{"compound": "Gd3Si5 on ZnTe(001)", "method": "r²SCAN with HSE06 band edges", "remark": "this method failed a lab check: a barrier's change between two contacts on one III–V crystal; this method failed a lab check: a barrier's change between two nitrides or other such compounds on Si or Ge; 4f levels left out", "Φ_Bn [eV]": 1.28, "Φ_Bp [eV]": 0.68}
{"compound": "cubic Si(100) contacted by cubic LaNi2(100), fit 2", "method": "r²SCAN+rVV10 with HSE06 band edges", "remark": "this method failed a lab check: a barrier's change between two metals on one substrate", "Φ_Bn [eV]": 0.436, "Φ_Bp [eV]": 0.680}
{"compound": "cubic SrTiO3(100) contacted by hexagonal NbB2(0001)", "method": "r²SCAN+rVV10 with HSE06 band edges", "remark": "this method failed a lab check: a barrier's change between two metals on one substrate", "Φ_Bn [eV]": 0.147, "Φ_Bp [eV]": 3.19}
{"compound": "H-terminated diamond(110)/Ti5Si3 interface", "method": "r²SCAN with HSE06 band edges", "remark": "this method failed its lab check", "Φ_Bn [eV]": 4.93, "Φ_Bp [eV]": 0.37}
{"compound": "RhSn2 on AlGaN2(000-1)", "method": "r²SCAN with HSE06 band edges", "remark": "this method failed its lab check", "Φ_Bn [eV]": 2.84, "Φ_Bp [eV]": 1.34}
{"compound": "hexagonal CdS(0001)A contacted by cubic Cr(111)", "method": "r²SCAN+rVV10 with HSE06 band edges", "remark": "this method failed a lab check: a barrier's change between two metals on one substrate", "Φ_Bn [eV]": -0.24, "Φ_Bp [eV]": 2.43}
{"compound": "GaN covered by a-Sn0.8Ga0.2O1.9", "method": "r²SCAN with hybrid band edges", "remark": "a learned potential made the glass; this method failed a lab check: barrier for electrons", "conduction band offset (barrier for electrons) [eV]": -1.12}
{"compound": "Ti2Pd3 on Ge(110)", "method": "r²SCAN with HSE06 band edges", "remark": "this method failed its lab check", "Φ_Bn [eV]": 0.54, "Φ_Bp [eV]": 0.11}
{"compound": "GaAs(110)/Nb3Ga interface", "method": "r²SCAN with HSE06 band edges", "remark": "this method failed its lab check", "Φ_Bn [eV]": 0.37, "Φ_Bp [eV]": 0.85}
{"compound": "CuAu(101)/β-YF3-structured YF3(010)", "method": "r²SCAN+rVV10 with HSE06 band edges", "Φ_Bn [eV]": 4.41}
{"compound": "tetragonal ZnGeAs2(110) contacted by cubic Ta(110)", "method": "r²SCAN+rVV10 with HSE06 band edges", "remark": "this method failed a lab check: a barrier's change between two metals on one substrate", "Φ_Bn [eV]": 0.51, "Φ_Bp [eV]": 0.52}
{"compound": "orthorhombic SiB3(100) contacted by cubic RuAl(110), fit 2", "method": "r²SCAN+rVV10 with HSE06 band edges", "remark": "this method failed a lab check: a barrier's change between two metals on one substrate", "Φ_Bn [eV]": 0.812, "Φ_Bp [eV]": 1.38}
{"compound": "SiGe(110)/BaSi interface", "method": "r²SCAN with HSE06 band edges", "Φ_Bn [eV]": 0.685, "Φ_Bp [eV]": 0.349}
{"compound": "Ir on Cd2SeTe(110)", "method": "r²SCAN with HSE06 band edges", "remark": "this method failed a lab check: a barrier's change between two contacts on one III–V crystal; this method failed a lab check: a barrier's change between two nitrides or other such compounds on Si or Ge", "Φ_Bn [eV]": -0.31, "Φ_Bp [eV]": 1.41}
{"compound": "P63/mmc Ta2GaC(0001) on P-3m1 ZrS2(0001)", "method": "r²SCAN+rVV10 with HSE06 band edges", "remark": "this method failed a lab check: a barrier's change between two metals on one substrate", "Φ_Bn [eV]": 0.30, "Φ_Bp [eV]": 1.38}
{"compound": "NiAl(110) on CaO(110) (rock salt structure)", "method": "r²SCAN+rVV10 with HSE06 band edges", "Φ_Bn [eV]": 1.82}